At the r2SCAN with HSE06 band edges level, K_Ba in BaSc2Si3O10 (space group P2_1/m) (remark: further charges may be stable) shows a transition level above valence band (0/-1) of 1.41 eV and a transition level below conduction band (0/-1) of 5.42 eV.

According to LDA, SrAg2IrF8 (space group P2/m) has a density of states within about 0.4 eV of the Fermi level of 0.542 states/eV per atom.

At the r2SCAN level, CuGaTeS (space group I2_12_12_1) shows a hole mass (along a) of 0.52 m_e, a hole mass (along b) of 0.69 m_e and a hole mass (along c) of 0.79 m_e.

At the r2SCAN level, Cr2CoIr (space group I4/mmm) shows a density of 11.5 g/cm³.

At the r2SCAN level, Sc2Rh5ZnSi2 (space group P4/mbm) shows an absorption of a small sphere in water (400 to 700 nm) of 17 μm²/μm³ and an absorption of a small sphere in water (700 to 1350 nm) of 4.0 μm²/μm³.

At the r2SCAN level, Fe3Pt6MnNi2 (space group C2/m) (remark: not the ground state) shows a bulk modulus of 213 GPa.

At the PET-MAD, harmonic, on a structure that the potential relaxed and DFT didn't level, SrScRhS4 (space group P2_1/m) shows a lowest optical phonon at Γ (negative if imaginary) by a learned potential of 36 cm⁻¹, a highest phonon at Γ without the LO shift by a learned potential of 388 cm⁻¹, a lowest phonon among the waves that double the cell (negative if imaginary) by a learned potential of 21 cm⁻¹, a most imaginary phonon (negative, or 0 if there is none) by a learned potential of 0 cm⁻¹, a top of the phonon spectrum by a learned potential of 390 cm⁻¹ and a mean phonon frequency by a learned potential of 215 cm⁻¹.

At the r2SCAN+rVV10 level, monoclinic Pt3Si (10-1) on L21 Co2FeAl (110) shows a work of separation of 3.96 J/m², a shortest distance across of 2.20 Å and a contact potential of 0.42 eV.

At the r2SCAN+rVV10 level, C2H7N4SBr (space group P-1) shows an energy of formation of -0.31 eV/atom.

According to HSE06, Pb substituting for Ga in BaZn3Ga4 (space group P4/mmm) (1 in 16) has a density of states within about 0.4 eV of the Fermi level of 0.304 states/eV per atom.

According to BEEF-vdW, Sc2Rh4Ag2B (space group I4/mmm) has an energy of formation of -0.55 eV/atom.

According to r2SCAN, Dy5Ge3B (space group P6_3/mcm) has a unscreened plasma energy of free electrons of 2.24 eV, a least unscreened plasma energy over polarisations of 1.69 eV, a lowest plasmon of 15.07 eV, a sunlight absorbed by an opaque piece of 50 %, a daylight through a 10 nm film of 31 % and a width of hyperbolic range of 0.00 eV.

According to r2SCAN, K4AmO4 (space group C2/m) has an energy above hull of 30 meV/atom, a cohesive energy of 3.81 eV/atom, a density of 4.37 g/cm³ and a formation energy with spin-orbit coupling of -1.961 eV/atom.

At the r2SCAN level, Y3Au4Ga4 (space group Immm) shows a calculated band gap of 0.00 eV.

At the r2SCAN+U level, nickel pyrovanadate (Ni2V2O7) (space group C2/m) shows a nearest neighbours (V–O) of 1.70 Å and a nearest neighbours (Ni–O) of 2.05 Å.

According to r2SCAN, cubic struvite analogue CsMgAsO4·6H2O has a mean Bader charge (Cs) of 0.92 e, a mean Bader charge (Mg) of 1.79 e, a mean Bader charge (H) of 0.64 e, a mean Bader charge (As) of 2.80 e and a mean Bader charge (O) of -1.32 e.

According to WC, Na4ZnAs2 (space group R-3m) has a lowest optical phonon at the zone centre (negative if imaginary) of 26.12 cm⁻¹.

According to r2SCAN, Mg2SnS4 (space group Pnma) has a highest phonon frequency of 421 cm-1, a highest longitudinal phonon frequency at gamma of 421 cm-1, a mean phonon frequency of 218 cm-1, a Debye temperature of the mean phonon frequency of 419 K, a widest phonon gap of 16 cm-1 and a zero point energy of 40.6 meV/atom.

At the PBEsol level, Y2CN2O2 (space group P-3m1) shows an energy of formation of -2.27 eV/atom.

At the r2SCAN level, SrCaIn4O8 (space group R3m) (remark: without LO-TO splitting) shows a top optical phonon of 630 cm-1.

According to r2SCAN, KLiHfO3 (space group Cmcm) has an electron density of states mass of 2.6 m_e, an effective density of conduction states at 300 K of 1e+20 per cm³, a distance to the next conduction band of 1.10 eV, a hole mass of 4.0 m_e, a hole density of states mass of 12 m_e and an effective density of valence states at 300 K of 9.8e+20 per cm³.

According to r2SCAN + spin-orbit coupling, conduction electrons in Cu3TaTe3Se (space group R3m) (remark: The undoped crystal's own electrons and holes change the coefficient by 10 μV/K or more up to 10¹⁸ per cm³ at 900 K, and the second set's often at heavier doping and lower temperature too. Those values hang on the gap, and on giving electrons and holes the same relaxation time. r2SCAN usually makes a gap too narrow. HSE06 gives these bands a gap of 1.60 eV) has a highest power factor over relaxation time (300 K) of 14 ×10¹⁰ W/(m K² s), a highest power factor over relaxation time (600 K) of 27 ×10¹⁰ W/(m K² s) and a highest power factor over relaxation time (900 K) of 34 ×10¹⁰ W/(m K² s).

At the r2SCAN level, Sr2IrGa (space group Amm2) shows a bulk modulus of 41 GPa.

At the r2SCAN level, Ti4NbAl (space group P2_1/m) shows a shear modulus of 49.2 GPa and a Young's modulus of 130 GPa.

According to r2SCAN, Cu3Ag (space group R-3m) has an interband ε2 (3 eV) of 5.9 and an interband ε2 (5 eV) of 5.4.

At the r2SCAN level, Ce2AcUS8 (space group Pmmm) shows a volume of 24.4 Å³/atom.

At the r2SCAN+rVV10 level, Sr2P (space group Cmce) shows an electrons per atom (filled shells, P 3p) of 5.0 and a band centre from the Fermi level (filled shells, P 3p) of -1.89 eV.

At the r2SCAN+rVV10 level, KAlBr4 (space group Pnna) shows a highest phonon frequency of 431 cm-1, a highest longitudinal phonon frequency at gamma of 431 cm-1, a mean phonon frequency of 139 cm-1, a Debye temperature of the mean phonon frequency of 266 K, a widest phonon gap of 161 cm-1 and a zero point energy of 25.8 meV/atom.

According to r2SCAN, LuTi2Ga4 (space group I4/mmm) (+2.4% strain applied along the [001] axis) has a lowest optical phonon at the zone centre (negative if imaginary) of 69.01 cm⁻¹.

At the r2SCAN level, KCd(NO2)3 (space group R3) shows an electron mass (in the ab plane) of 35 m_e and an electron mass (along c) of 25 m_e.

At the r2SCAN level, SrCoGe2 (space group R-3m) shows a field gradient Vzz (Sr) of -0.06 ×10²¹ V/m², a field gradient's asymmetry (Sr) of 0.00, a quadrupole coupling size (Sr) of 0.447 MHz, a highest NQR line (Sr) of 0.075 MHz, a field gradient Vzz (Co) of 5.68 ×10²¹ V/m² and a field gradient's asymmetry (Co) of 0.00.

At the HSE06 level, CsTl2NbTe3Se (space group Cm) shows an energy of formation of -0.67 eV/atom.